First-principles data

With r2SCAN, we obtain for LaTiNbO6 in R3 a cell volume V (hexagonal axes, 27 atoms) of 356.4 Å³.

Calculations on Nd2Sc13Hf15N30 in C2/m with r2SCAN yield a unit cell volume (120 atoms) of 1416 Å³.

With r2SCAN, we obtain for Ni2AuSn4 in R-3m a conventional cell volume (hexagonal axes) of 414.4 Å³, a number of atoms in the cell of 21 and a volume per atom of 19.73 Å³.

Calculations on SrYAuTe3 in Cmcm with r2SCAN+rVV10 yield a cell volume V of 723.4 Å³ and a number of formula units Z of 4.

With HSE06+D3, we obtain for La2O2(SO4) in C2/c a cell volume V of 481.0 Å³, a number of atoms in the cell of 36 and a volume per atom of 13.36 Å³.

Calculations on Sn3O(PO4)F in P3 with r2SCAN yield a conventional cell volume (10 atoms) of 169.5 Å³.

With r2SCAN, we obtain for Fe2Ni4H in Cmmm a unit cell volume of 136.1 Å³ and a number of atoms in the cell of 14.

With HSE12s, we obtain for ordered W0.5Mo1.5Nb in Amm2 a conventional cell volume (12 atoms) of 193.2 Å³.